With r2SCAN+U shifted to the HSE06 gap, we obtain for cubic SrMnO3 a direct optical absorption coefficient α at λ = 589 nm of 0.049 per μm and a theoretical maximum power conversion efficiency of a 0.5 μm thick solar cell from direct absorption of 12.8 %.

With r2SCAN+U shifted to the HSE06 gap, we obtain for Ac2ZnCoO6 [Fm-3m, No. 225] a direct optical absorption coefficient α at λ = 589 nm of 0.00 per μm and a theoretical maximum power conversion efficiency of a 0.5 μm thick solar cell from direct absorption of 5.5 %.